Compound & Space group & Functional & Remark & Result \\
\hline
Ge1 In2 Pd5 & Pbam, No. 55 & PET-OMat-S (machine-learned potential) & - & unit cell volume (Z = 2) 266.2 Å³; volume per atom 16.64 Å³ \\
ordered Sc₀.₄Ga₀.₄Al₀.₂N & R3m, No. 160 & PBEsol & - & unit cell volume (hexagonal axes, 30 atoms) 297.6 Å³; volume per atom 9.919 Å³ \\
CuRhSnS4 & P4122 & r2SCAN+rVV10 & - & unit cell volume 516.3 Å³; number of formula units Z 4 \\
B3 In1 P4 & P4̄m2, No. 115 & PBEsol & - & unit cell volume (8 atoms) 114.3 Å³ \\
Ca3 Ge1 Hf1 O7 & I4mm, No. 107 & PBEsol & - & unit cell volume 302.7 Å³; number of formula units Z 2; volume per atom 12.61 Å³ \\
Ge2 V1 & Pnma, No. 62 & PBEsol & - & unit cell volume 180.0 Å³; number of atoms in the cell 12 \\
Cl3 Cs1 & R3̄m, No. 166 & HSE06 & - & unit cell volume (hexagonal axes, 12 atoms) 409.5 Å³; volume per atom 34.13 Å³ \\
Ag1 C1 Lu2 & R3̄m, No. 166 & HSE06 & - & unit cell volume (hexagonal axes) 238.0 Å³; number of atoms in the cell 12 \\
Cs1 Se2 Ti1 & C2/c, No. 15 & PET-OMat-S (machine-learned potential) & - & unit cell volume (Z = 4) 600.7 Å³ \\
B2 NiAl & - & SevenNet-l3i5 (machine-learned potential) & - & unit cell volume 24.04 Å³; number of atoms in the cell 2 \\
YPdAs2 & P4/nmm & PBEsol & - & unit cell volume (8 atoms) 151.3 Å³ \\
Bi1 F4 Tl1 & P2₁/m, No. 11 & r2SCAN & - & unit cell volume (Z = 2) 196.1 Å³; volume per atom 16.34 Å³ \\
wurtzite GaP & - & optB88-vdW & - & unit cell volume 83.09 Å³; number of atoms in the cell 4; volume per atom 20.77 Å³ \\
Al1 Co1 Ru1 & Cmcm, No. 63 & PBEsol & - & unit cell volume (Z = 4) 150.2 Å³ \\
C1 N1 Ru1 Ti1 & P6₃mc, No. 186 & PET-OMAD-S (machine-learned potential) & - & unit cell volume 79.73 Å³; number of formula units Z 2; volume per atom 9.966 Å³ \\
Pb1 S1 Se1 Sn1 & P4mm, No. 99 & rev-vdW-DF2 & - & unit cell volume (4 atoms) 109.6 Å³ \\
Ru2AuGa4 & I4/mmm & r2SCAN+SOC & - & unit cell volume (Z = 2) 219.8 Å³ \\
Cu2GaBSe4 & Ama2 & PBEsol & - & unit cell volume (32 atoms) 613.4 Å³; volume per atom 19.17 Å³ \\
Al & R-3m & r2SCAN & - & unit cell volume (hexagonal axes) 843.0 Å³; number of atoms in the cell 36 \\
Ge1 I6 K2 & I4/m, No. 87 & revTPSS & - & unit cell volume 692.6 Å³; number of formula units Z 2 \\
tetragonal BaO₂ & - & HSE06 & - & unit cell volume (Z = 2) 99.30 Å³ \\
Co1 Fe5 Ge1 Mn1 & Cm, No. 8 & r2SCAN & doubtful & unit cell volume 190.0 Å³; number of formula units Z 2 \\
full-Heusler LiIrGa₂ & - & PBE & - & unit cell volume (Z = 4) 227.5 Å³ \\
Co3 Pd1 Si4 Zr2 & C222, No. 21 & PBEsol & - & unit cell volume 274.3 Å³; number of formula units Z 2; volume per atom 13.72 Å³ \\